Simulation summary

r2SCAN meta-GGA run on Y8C5 (C2/m) finished: mean Bader atomic volume of yttrium = 20.1 Å3, mean Bader atomic volume of carbon = 22.2 Å3